{"compound": "Sr2LaGa11O20", "space_group": "Cm", "method": "r²SCAN", "electrons per atom (filled shells, Ga 4p)": 0.8, "band centre from the valence band top (filled shells, Ga 4p) [eV]": -3.16, "electrons per atom (filled shells, O 2p)": 5.0, "band centre from the valence band top (filled shells, O 2p) [eV]": -2.05}
{"compound": "BaRhGe2 (barium rhodium germanide)", "space_group": "Cmcm, no. 63", "method": "r²SCAN", "electrons per atom (filled shells, Ge 4p)": 3.0, "band centre from the Fermi level (filled shells, Ge 4p) [eV]": -2.60}
{"compound": "La8Te (lanthanum telluride)", "space_group": "P-62m, no. 189", "method": "r²SCAN", "electrons per atom (filled shells, Te 5p)": 4.3, "band centre from the Fermi level (filled shells, Te 5p) [eV]": -3.98}
{"compound": "Co2In2O7 (cobalt indium oxide)", "space_group": "I4_1/amd, no. 141", "method": "r2SCAN+U", "electrons per atom (filled shells, O 2p)": 4.9, "band centre from the valence band top (filled shells, O 2p) [eV]": -3.00}
{"compound": "CePt3Al5", "space_group": "Pnma", "method": "r²SCAN", "electrons per atom (filled shells, Ce 5d)": 2.2, "band centre from the Fermi level (filled shells, Ce 5d) [eV]": -2.69, "electrons per atom (filled shells, Ce 4f)": 1.1, "band centre from the Fermi level (filled shells, Ce 4f) [eV]": -0.36, "electrons per atom (filled shells, Pt 5d)": 9.0, "band centre from the Fermi level (filled shells, Pt 5d) [eV]": -4.24}
{"compound": "Pd8Se (palladium selenide)", "space_group": "P-62m, no. 189", "method": "r²SCAN", "electrons per atom (filled shells, Pd 4d)": 9.3, "band centre from the Fermi level (filled shells, Pd 4d) [eV]": -2.41, "electrons per atom (filled shells, Se 4p)": 4.0, "band centre from the Fermi level (filled shells, Se 4p) [eV]": -5.72}
{"compound": "C14H18CdO12S2", "space_group": "P-1, no. 2", "method": "r2SCAN+rVV10", "electrons per atom (filled shells, Cd 4d)": 10, "band centre from the valence band top (filled shells, Cd 4d) [eV]": -6.60, "electrons per atom (filled shells, H 1s)": 0.5, "band centre from the valence band top (filled shells, H 1s) [eV]": -6.61, "electrons per atom (filled shells, C 2p)": 2.6, "band centre from the valence band top (filled shells, C 2p) [eV]": -4.83}
{"compound": "Zr5AlSb3", "space_group": "P63/mcm", "method": "r²SCAN", "electrons per atom (filled shells, Zr 4d)": 3.3, "band centre from the Fermi level (filled shells, Zr 4d) [eV]": -2.16, "electrons per atom (filled shells, Al 3p)": 2.2, "band centre from the Fermi level (filled shells, Al 3p) [eV]": -2.78, "electrons per atom (filled shells, Sb 5s)": 1.5, "band centre from the Fermi level (filled shells, Sb 5s) [eV]": -10.41}
{"compound": "Sc4Ag2ZnGa intermetallic", "space_group": "R-3m, no. 166", "method": "r²SCAN", "electrons per atom (filled shells, Ga 4s)": 1.3, "band centre from the Fermi level (filled shells, Ga 4s) [eV]": -6.45, "electrons per atom (filled shells, Ga 4p)": 3.0, "band centre from the Fermi level (filled shells, Ga 4p) [eV]": -2.11}
{"compound": "MgPd6As2 (magnesium palladium arsenide)", "space_group": "C2/m, no. 12", "method": "r²SCAN", "electrons per atom (filled shells, Pd 4d)": 9.3, "band centre from the Fermi level (filled shells, Pd 4d) [eV]": -2.87, "electrons per atom (filled shells, As 4s)": 1.7, "band centre from the Fermi level (filled shells, As 4s) [eV]": -11.58, "electrons per atom (filled shells, As 4p)": 3.5, "band centre from the Fermi level (filled shells, As 4p) [eV]": -4.75}
{"compound": "Cr2Ta2O11", "space_group": "R-3m", "method": "r2SCAN+rVV10", "electrons per atom (filled shells, Cr 3d)": 3.9, "band centre from the valence band top (filled shells, Cr 3d) [eV]": -3.90, "electrons per atom (filled shells, Ta 5d)": 2.3, "band centre from the valence band top (filled shells, Ta 5d) [eV]": -3.79, "electrons per atom (filled shells, O 2p)": 4.7, "band centre from the valence band top (filled shells, O 2p) [eV]": -2.41}
{"compound": "Ra2SrF6", "space_group": "Immm", "method": "r²SCAN", "electrons per atom (filled shells, F 2p)": 5.8, "band centre from the valence band top (filled shells, F 2p) [eV]": -0.80}
{"compound": "Mg2NiRhP2 (magnesium nickel rhodium phosphide)", "space_group": "Ibam, no. 72", "method": "r²SCAN", "electrons per atom (filled shells, Ni 3d)": 8.9, "band centre from the Fermi level (filled shells, Ni 3d) [eV]": -2.46, "electrons per atom (filled shells, Rh 4d)": 8.5, "band centre from the Fermi level (filled shells, Rh 4d) [eV]": -3.45, "electrons per atom (filled shells, P 3p)": 4.3, "band centre from the Fermi level (filled shells, P 3p) [eV]": -4.57}
{"compound": "Ag4BrCl2F", "space_group": "Pmn2_1, no. 31", "method": "r2SCAN+rVV10", "electrons per atom (filled shells, Ag 4d)": 9.9, "band centre from the valence band top (filled shells, Ag 4d) [eV]": -2.55, "electrons per atom (filled shells, Br 4p)": 5.5, "band centre from the valence band top (filled shells, Br 4p) [eV]": -3.23, "electrons per atom (filled shells, Cl 3p)": 5.5, "band centre from the valence band top (filled shells, Cl 3p) [eV]": -3.70}
{"compound": "BaCoPuO5 (barium cobalt plutonium oxide)", "space_group": "C2/c, no. 15", "method": "r2SCAN+U", "electrons per atom (filled shells, Pu 5f)": 4.7, "band centre from the valence band top (filled shells, Pu 5f) [eV]": -2.07, "electrons per atom (filled shells, O 2p)": 4.8, "band centre from the valence band top (filled shells, O 2p) [eV]": -2.75}
{"compound": "Sc4Pd2CuAg", "space_group": "R-3m", "method": "r²SCAN", "electrons per atom (filled shells, Sc 3d)": 1.8, "band centre from the Fermi level (filled shells, Sc 3d) [eV]": -2.08, "electrons per atom (filled shells, Pd 4d)": 9.3, "band centre from the Fermi level (filled shells, Pd 4d) [eV]": -3.64, "electrons per atom (filled shells, Cu 3d)": 9.7, "band centre from the Fermi level (filled shells, Cu 3d) [eV]": -3.32}
{"compound": "Bi2MnSnO6", "space_group": "R3", "method": "r2SCAN+U", "electrons per atom (filled shells, Sn 5s)": 0.7, "band centre from the valence band top (filled shells, Sn 5s) [eV]": -7.38, "electrons per atom (filled shells, Sn 5p)": 0.9, "band centre from the valence band top (filled shells, Sn 5p) [eV]": -5.02, "electrons per atom (filled shells, O 2p)": 5.1, "band centre from the valence band top (filled shells, O 2p) [eV]": -3.44}
{"compound": "CuGaAl4Se8 (copper gallium aluminum selenide)", "space_group": "P-42m, no. 111", "method": "r²SCAN", "electrons per atom (filled shells, Se 4p)": 4.6, "band centre from the valence band top (filled shells, Se 4p) [eV]": -3.50}
{"compound": "IrSbAs", "space_group": "P21/c", "method": "r²SCAN", "electrons per atom (filled shells, Ir 5d)": 8.0, "band centre from the valence band top (filled shells, Ir 5d) [eV]": -3.28, "electrons per atom (filled shells, Sb 5s)": 1.6, "band centre from the valence band top (filled shells, Sb 5s) [eV]": -9.80, "electrons per atom (filled shells, Sb 5p)": 3.1, "band centre from the valence band top (filled shells, Sb 5p) [eV]": -3.87}
{"compound": "BaC2O4", "space_group": "P-1", "method": "r²SCAN", "electrons per atom (filled shells, Ba 5p)": 6.0, "band centre from the valence band top (filled shells, Ba 5p) [eV]": -10.50, "electrons per atom (filled shells, C 2p)": 1.9, "band centre from the valence band top (filled shells, C 2p) [eV]": -6.25, "electrons per atom (filled shells, O 2p)": 4.8, "band centre from the valence band top (filled shells, O 2p) [eV]": -3.10}
{"compound": "La2YTe3", "space_group": "Immm", "method": "r2SCAN+rVV10", "electrons per atom (filled shells, La 5d)": 2.3, "electrons per atom (filled shells, La 4f)": 0.2, "band centre from the Fermi level (filled shells, La 4f) [eV]": -1.96, "electrons per atom (filled shells, Y 4d)": 2.1, "electrons per atom (filled shells, Te 5s)": 1.6, "band centre from the Fermi level (filled shells, Te 5s) [eV]": -12.47}
{"compound": "Y3CoIn3Si2 (yttrium cobalt indium silicide)", "space_group": "P-62m, no. 189", "method": "r²SCAN", "electrons per atom (filled shells, In 5p)": 2.2, "band centre from the Fermi level (filled shells, In 5p) [eV]": -3.49, "electrons per atom (filled shells, Si 3p)": 3.0, "band centre from the Fermi level (filled shells, Si 3p) [eV]": -2.96}
{"compound": "Zr4IrC2", "space_group": "Cmcm", "method": "r²SCAN", "electrons per atom (filled shells, Zr 4d)": 2.9, "band centre from the Fermi level (filled shells, Zr 4d) [eV]": -2.45, "electrons per atom (filled shells, Ir 5d)": 7.9, "band centre from the Fermi level (filled shells, Ir 5d) [eV]": -3.07, "electrons per atom (filled shells, C 2p)": 3.3, "band centre from the Fermi level (filled shells, C 2p) [eV]": -2.76}
{"compound": "Y2Rh3In intermetallic", "space_group": "P-3m1, no. 164", "method": "r²SCAN", "electrons per atom (filled shells, In 5p)": 2.1, "band centre from the Fermi level (filled shells, In 5p) [eV]": -3.27}
{"compound": "Cs4PaU3O12", "space_group": "Im-3m", "method": "r2SCAN+U", "electrons per atom (filled shells, U 6d)": 1.6, "band centre from the valence band top (filled shells, U 6d) [eV]": -3.42, "electrons per atom (filled shells, U 5f)": 2.5, "band centre from the valence band top (filled shells, U 5f) [eV]": -1.27, "electrons per atom (filled shells, O 2p)": 4.7, "band centre from the valence band top (filled shells, O 2p) [eV]": -2.24}
{"compound": "LiErO2 (lithium erbium oxide)", "space_group": "I4_1/amd, no. 141", "method": "r²SCAN", "electrons per atom (filled shells, Er 5d)": 1.3, "band centre from the valence band top (filled shells, Er 5d) [eV]": -2.17, "electrons per atom (filled shells, O 2p)": 5.0, "band centre from the valence band top (filled shells, O 2p) [eV]": -1.51}
{"compound": "RbTlPb2I6 (rubidium thallium lead iodide)", "space_group": "R3, no. 146", "method": "r2SCAN+rVV10", "electrons per atom (filled shells, Rb 4p)": 6.0, "band centre from the valence band top (filled shells, Rb 4p) [eV]": -10.37, "electrons per atom (filled shells, Tl 6s)": 2.0, "band centre from the valence band top (filled shells, Tl 6s) [eV]": -4.15, "electrons per atom (filled shells, Tl 6p)": 0.9, "electrons per atom (filled shells, Pb 6s)": 2.0}
{"compound": "Ho2ReC2 (holmium rhenium carbide)", "space_group": "Pnma, no. 62", "method": "r²SCAN", "electrons per atom (filled shells, Ho 5d)": 2.0, "electrons per atom (filled shells, Re 5d)": 5.7, "band centre from the Fermi level (filled shells, Re 5d) [eV]": -3.29, "electrons per atom (filled shells, C 2p)": 3.3, "band centre from the Fermi level (filled shells, C 2p) [eV]": -3.45}
{"compound": "Cr4USe8 (chromium uranium selenide)", "space_group": "R-3m, no. 166", "method": "r²SCAN", "electrons per atom (filled shells, Cr 3d)": 4.7, "band centre from the Fermi level (filled shells, Cr 3d) [eV]": -2.18, "electrons per atom (filled shells, U 6d)": 2.3, "electrons per atom (filled shells, U 5f)": 3.0, "band centre from the Fermi level (filled shells, U 5f) [eV]": -0.77, "electrons per atom (filled shells, Se 4p)": 4.5}
{"compound": "Ni6PtSb", "space_group": "P-6m2", "method": "r²SCAN", "electrons per atom (filled shells, Sb 5p)": 3.6, "band centre from the Fermi level (filled shells, Sb 5p) [eV]": -5.39}
{"compound": "HoIrGe2 (holmium iridium germanide)", "space_group": "Immm, no. 71", "method": "r²SCAN", "electrons per atom (filled shells, Ge 4p)": 2.8, "band centre from the Fermi level (filled shells, Ge 4p) [eV]": -3.57}
{"compound": "DyBaIO6", "space_group": "P312, no. 149", "method": "r²SCAN", "electrons per atom (filled shells, O 2p)": 5.0, "band centre from the valence band top (filled shells, O 2p) [eV]": -1.87}